Simulation summary

Hf-Sn compound Hf14Sn (R-3, no. 148) / DFT (r2SCAN) / shear modulus 46 GPa / Young's modulus 122 GPa